Computed values

Task: estimate the DFT (r2SCAN) result for FeCu₅Ga₂ (P4/mmm).
Answer: plasma frequency 6.76 eV, rms Fermi velocity 7.62 ×10⁵ m/s, resistivity times mean free path 9.97 ×10⁻¹⁶ Ω m², lowest plasma frequency 6.27 eV, highest plasma frequency 7.00 eV and resistivity times mean free path along best axis 8.90 ×10⁻¹⁶ Ω m²

Task: estimate the DFT (r2SCAN) result for SrPd₄Au₈ (I4/mmm).
Answer: plasma frequency 4.64 eV, rms Fermi velocity 6.81 ×10⁵ m/s, resistivity times mean free path 16.8 ×10⁻¹⁶ Ω m², lowest plasma frequency 4.21 eV, highest plasma frequency 4.83 eV and resistivity times mean free path along best axis 16.0 ×10⁻¹⁶ Ω m²

Q: What does DFT (r2SCAN) give for ZrMn₃B₂ (P6/mmm)?
A: The plasma frequency is 3.97 eV, the rms Fermi velocity is 3.98 ×10⁵ m/s, the resistivity times mean free path is 14.0 ×10⁻¹⁶ Ω m², the lowest plasma frequency is 3.02 eV, the highest plasma frequency is 5.38 eV and the resistivity times mean free path along best axis is 9.20 ×10⁻¹⁶ Ω m².

Task: estimate the DFT (r2SCAN) result for Ca₂Cu₃Al₂ (C2/m).
Answer: plasma frequency 4.40 eV, rms Fermi velocity 5.76 ×10⁵ m/s, resistivity times mean free path 16.0 ×10⁻¹⁶ Ω m², lowest plasma frequency 2.73 eV, highest plasma frequency 5.70 eV and resistivity times mean free path along best axis 10.7 ×10⁻¹⁶ Ω m²